First-principles data

TaMn<sub>3</sub> (space group R-3m, no. 166); DFT-r2SCAN; net moment: 0.00 μB per formula unit